DFT results

compound  space group  method  result
orthorhombic Ce2CsTe6  Amm2, #38  r2SCAN+rVV10  Ce 5d contribution to N(E_F) in states per eV per Ce atom 0.065; Ce 4f contribution to N(E_F) in states per eV per Ce atom 1.97; Te 5s contribution to N(E_F) in states per eV per Te atom 0.017; Te 5p contribution to N(E_F) in states per eV per Te atom 0.28
orthorhombic SnGaNi4  Pmc21, #26  r2SCAN  Ni 3d contribution to N(E_F) in states per eV per Ni atom 0.38; Ga 4s contribution to N(E_F) in states per eV per Ga atom 0.034; Ga 4p contribution to N(E_F) in states per eV per Ga atom 0.14; Sn 5s contribution to N(E_F) in states per eV per Sn atom 0.021; Sn 5p contribution to N(E_F) in states per eV per Sn atom 0.21
orthorhombic TiHf2MgN4  Imma, #74  r2SCAN  Hf 5d contribution to N(E_F) in states per eV per Hf atom 0.30; Ti 3d contribution to N(E_F) in states per eV per Ti atom 1.09; N 2p contribution to N(E_F) in states per eV per N atom 0.091
tetragonal AlVFe2  P4/mmm, #123  r2SCAN  Fe 3d contribution to N(E_F) in states per eV per Fe atom 0.28; V 3d contribution to N(E_F) in states per eV per V atom 0.45; Al 3p contribution to N(E_F) in states per eV per Al atom 0.026
Y3SnC  Pm-3m  r2SCAN  Y 4d contribution to N(E_F) in states per eV per Y atom 0.67; Sn 5s contribution to N(E_F) in states per eV per Sn atom 0.003; Sn 5p contribution to N(E_F) in states per eV per Sn atom 0.022; C 2p contribution to N(E_F) in states per eV per C atom 0.048
orthorhombic Pd5Sr4As5  Cmcm, #63  r2SCAN  Sr 4d contribution to N(E_F) in states per eV per Sr atom 0.23; Pd 4d contribution to N(E_F) in states per eV per Pd atom 0.27; As 4s contribution to N(E_F) in states per eV per As atom 0.015; As 4p contribution to N(E_F) in states per eV per As atom 0.45
triclinic ordered K0.5Li0.5AgCl3  P1, #1  r2SCAN+rVV10  Ag 4d contribution to N(E_F) in states per eV per Ag atom 0.16; Cl 3p contribution to N(E_F) in states per eV per Cl atom 0.10
Sr3ZnAl4  Pmmn  r2SCAN  Sr 4d contribution to N(E_F) in states per eV per Sr atom 0.30; Zn 3d contribution to N(E_F) in states per eV per Zn atom 0.005; Al 3p contribution to N(E_F) in states per eV per Al atom 0.19